Simulation summary

MnAu6Sn (C2/m, no. 12) was studied in r2SCAN meta-GGA, where its mean Bader charge (Mn) equals 1.09 e, its mean Bader charge (Au) equals -0.32 e and its mean Bader charge (Sn) equals 0.83 e.